formula	symmetry	functional	result
BaMgIn	Pnma	GGA-PBE	conventional cell volume 406.0 Å³; number of atoms in the cell 12
BaTaPO2	P4/mmm, No. 123	r2SCAN meta-GGA	conventional cell volume (Z = 1) 86.02 Å³
Eu3Bi2	R-3c, No. 167	r2SCAN meta-GGA	conventional cell volume (hexagonal axes, Z = 6) 1299 Å³
Cs2Zn3S4	C222	GGA-PBE	conventional cell volume 475.2 Å³; number of formula units Z 2
Ni2CuAl5	P2, No. 3	r2SCAN meta-GGA	conventional cell volume (8 atoms) 105.1 Å³
HfW2N	Cmmm, No. 65	HSE03	conventional cell volume 116.4 Å³; number of atoms in the cell 8
Ba4Ge3O10	I4/mmm	rigid-ion Morse (force field)	conventional cell volume 444.9 Å³; number of atoms in the cell 34
BaMgF4	Cmc21, No. 36	r2SCAN+D3	conventional cell volume (24 atoms) 342.7 Å³
Cs4SnPI3	P-6m2, No. 187	GGA-PBEsol	conventional cell volume 486.1 Å³; number of atoms in the cell 9
In4Sb4SeSTe10	P1, No. 1	PBE+D3(BJ)	conventional cell volume 601.5 Å³; number of formula units Z 1
Fe5Pt3	I-4m2, No. 119	GGA-PBEsol	conventional cell volume (16 atoms) 207.1 Å³
Sn3N4	I-43d, No. 220	GGA-PBE	conventional cell volume (Z = 4) 428.2 Å³; volume per atom 15.29 Å³